Simulation summary

DFT (PBE) predicts that TiCu (R-3m) has a conventional cell volume (hexagonal axes) of 87.44 Å³, a number of atoms in the cell of 6 and a volume per atom of 14.57 Å³.
DFT (PBEsol) predicts that Ba2TiSnS6 (Fm-3m) has a cell volume of 929.0 Å³ and a number of atoms in the cell of 40.
PET-MAD-S 1.6 (machine-learned potential) gives Nb4PbGaC2 (P-6m2) a unit cell volume (8 atoms) of 124.3 Å³.
r2SCAN meta-GGA gives LiMg2TaN3F (Amm2) a volume of the conventional unit cell (16 atoms) of 157.0 Å³.
r2SCAN meta-GGA gives TiV4Al5 (P4/mmm) a volume of the unit cell of 147.6 Å³, a number of formula units Z of 1 and a volume per atom of 14.76 Å³.
MS2 predicts that W3Rh (Fm-3m) has a volume of the unit cell (16 atoms) of 244.5 Å³.
rev-vdW-DF2 gives Ti2AsPSe8 (C2/m) a unit cell volume (Z = 2) of 537.1 Å³ and a volume per atom of 22.38 Å³.
MACE-MPA-0 (machine-learned potential) gives Ba2TiSnO6 (Fm-3m) a unit-cell volume of 550.7 Å³, a number of formula units Z of 4 and a volume per atom of 13.77 Å³.
OFR2 predicts that Ba2LaHfO6 (C2/m) has a cell volume V (20 atoms) of 325.7 Å³.
r²SCAN+rVV10 gives Tl3Ce3NpS8 (R-3m) a volume of the unit cell (hexagonal axes) of 1328 Å³ and a number of formula units Z of 3.
r2SCAN meta-GGA gives Cr3MnB2 (F222) a cell volume V of 445.9 Å³ and a number of atoms in the cell of 48.
SOGGA gives YCuW2O8 (P-1) a unit cell volume of 152.4 Å³, a number of formula units Z of 1 and a volume per atom of 12.70 Å³.
DFT (PBEsol) gives In2GaAlP4 (P3m1) a unit-cell volume of 184.7 Å³, a number of formula units Z of 1 and a volume per atom of 23.08 Å³.
GFN1-xTB (tight binding) gives InGa3P4 (P3m1) a conventional cell volume of 185.3 Å³ and a number of formula units Z of 1.
DFT (PBEsol) gives In3Al2P5 (Cm) a unit cell volume (20 atoms) of 466.8 Å³ and a volume per atom of 23.34 Å³.
HSE06+D3 gives MgZn2-type GdRu2 a cell volume (Z = 4) of 204.1 Å³.
r²SCAN+rVV10 predicts that Y2TeSe (P63/mmc) has a cell volume of 209.1 Å³ and a number of atoms in the cell of 8.
HSE06+D3 gives Ca2AsBr (R-3m) a conventional cell volume (hexagonal axes) of 321.8 Å³ and a number of atoms in the cell of 12.
MS0 predicts that La3Ga2 (I4/mmm) has a unit cell volume (Z = 2) of 274.7 Å³.
rigid-ion Morse (force field) gives SnSi3O8 (Immm) a cell volume V (24 atoms) of 222.0 Å³.
MACE-MPA-0 (machine-learned potential) gives K3CeAs2S8 (P21/c) a volume of the unit cell (Z = 4) of 1658 Å³ and a volume per atom of 29.60 Å³.
r2SCAN meta-GGA predicts that Ba2ThS6 (P42/nmc) has a volume of the conventional unit cell (18 atoms) of 492.8 Å³.
AM05 predicts that MoTa2W3 (P2/m) has a cell volume of 96.76 Å³ and a number of formula units Z of 1.
r2SCAN meta-GGA predicts that TiFeBe4 (F-43m) has a unit-cell volume of 224.9 Å³, a number of atoms in the cell of 24 and a volume per atom of 9.370 Å³.
PET-MAD-S 1.6 (machine-learned potential) gives Zr2Si (I4/mcm) a volume of the conventional unit cell of 235.0 Å³ and a number of formula units Z of 4.
SCAN predicts that Ta2W3Al2 (R-3m) has a volume of the unit cell (hexagonal axes, 21 atoms) of 333.5 Å³ and a volume per atom of 15.88 Å³.
DFT (PBE) gives rock-salt zirconium carbide (Fm-3m) a volume of the unit cell of 103.8 Å³ and a number of atoms in the cell of 8.
r2SCAN meta-GGA gives Al4InGa3N8 (Cm) a unit cell volume of 364.6 Å³ and a number of formula units Z of 2.
r²SCAN+rVV10 gives In2W2O5 (P21/c) a unit-cell volume (Z = 8) of 1043 Å³.
r²SCAN+rVV10 gives AgAsSe3 (P21/c) a cell volume V of 481.0 Å³, a number of formula units Z of 4 and a volume per atom of 24.05 Å³.
PET-OMat-S (machine-learned potential) gives HfZrNbN3 (P3m1) a volume of the unit cell of 69.66 Å³, a number of formula units Z of 1 and a volume per atom of 11.61 Å³.
rVV10 gives BiAs3S6 (Pmc21) a unit cell volume of 475.3 Å³, a number of atoms in the cell of 20 and a volume per atom of 23.77 Å³.